Computed values

At the r2SCAN, against HSE06's band edges level, the point defect As_Se in Ag2Ga2Se3S in C2, #5 shows a deepest defect energy level (above the VBM or below the CBM, whichever is closer) of 0.73 eV, an acceptor level above the VBM of 0.92 eV, a classical energy barrier to non-radiative capture at the defect of 0.97 eV and an acceptor PL peak energy of 0.77 eV.
At the r2SCAN+rVV10, against HSE06's band edges level, the point defect H_i in CO2 (carbon dioxide) in P4_2/mnm, #136 shows a deepest defect energy level (above the VBM or below the CBM, whichever is closer) of 3.86 eV, a donor level below the CBM of 4.57 eV, an acceptor level above the VBM of 5.19 eV and a ΔE_form(H_i, q = +1) at the VBM of -1.24 eV.
According to a hydrogen-like model (on r2SCAN's band mass), the point defect Ga_Ge in diamond-cubic germanium in Fd-3m, #227 (remark: a hydrogen-like estimate) has a deepest defect energy level (above the VBM or below the CBM, whichever is closer) of 0.01 eV and a Ga acceptor level above the valence band maximum of 0.01 eV.
At the r2SCAN+rVV10, against HSE06's band edges level, the point defect As_Se in Ag2SiSe3 in Cmc2_1, #36 shows a deepest defect energy level (above the VBM or below the CBM, whichever is closer) of 0.63 eV, an acceptor level above the VBM of 0.63 eV, a classical energy barrier to non-radiative capture at the defect of 1.19 eV and an acceptor PL peak energy of 0.74 eV.